Computed values

With r²SCAN's bands fitted to HSE06's (with spin-orbit coupling), we obtain for Zn3Te2Se (space group Cc) a HSE06+SOC band gap of the bands used of 1.84 eV.
Calculations on C13H20O2 (space group Cc) with r²SCAN+rVV10 yield a rate of change of the band gap with pressure of -60.3 meV/GPa, a computed bandgap volume deformation potential αV of 0.64 eV, a computed volume deformation potential of the minimum direct band gap of 0.66 eV and an inverse volume compressibility of 10.7 GPa.